NbCoCu4 (F-43m) / LDA / cell volume V: 282.9 Å³ / number of atoms in the cell: 24 / volume per atom: 11.79 Å³
ordered Ge₁.₅Si₁.₅N₄ (C2) / MACE-MPA-0+D3(BJ) (machine-learned potential) / cell volume V: 294.7 Å³ / number of atoms in the cell: 28